DFT results

When LaCu2F6 [C2/m] is calculated with r²SCAN, the volume magnetization μ_0M is 0.088 T and the spin polarization at the Fermi level is -100 %.

When RbSr2PuBr8 [P2/m] is calculated with r2SCAN+rVV10, the volume magnetization μ_0M is 0.13 T.

We ran r²SCAN on MnCu2Au2 [C2/m] and found that its volume magnetization μ_0M is 0.67 T and its spin polarization at the Fermi level is -8 %.

When LiU2O6 [Pnn2] is calculated with r2SCAN+U, the volume magnetization μ_0M is 0.091 T.

When Am2Se2S [Cmcm] is calculated with r2SCAN+rVV10, the volume magnetization μ_0M is 1.09 T and the spin polarization at the Fermi level is 100 %.

When Ce6Mg23C [Fm-3m] is calculated with r²SCAN, the volume magnetization μ_0M is 0.11 T and the spin polarization at the Fermi level is -11 %.

When GdFe2B2 [I4/mmm] is calculated with r²SCAN, the volume magnetization μ_0M is 0.80 T and the spin polarization at the Fermi level is 28 %.

When Ca2NiIrSn2 [Ibam] is calculated with r²SCAN, the volume magnetization μ_0M is 0.036 T and the spin polarization at the Fermi level is -6 %.

When NaCe3Br8 [R-3m] is calculated with r2SCAN+U, the volume magnetization μ_0M is 0.13 T and the spin polarization at the Fermi level is 100 %.

We ran r2SCAN+U on LiFeBO3 [P1] and found that its volume magnetization μ_0M is 0.26 T.

When MnSbF2 [R-3m] is calculated with r2SCAN+U+rVV10, the volume magnetization μ_0M is 0.73 T and the spin polarization at the Fermi level is -2 %.

We ran r2SCAN+rVV10 on C10H8CuN10 [P2_1/c] and found that its volume magnetization μ_0M is 0.037 T.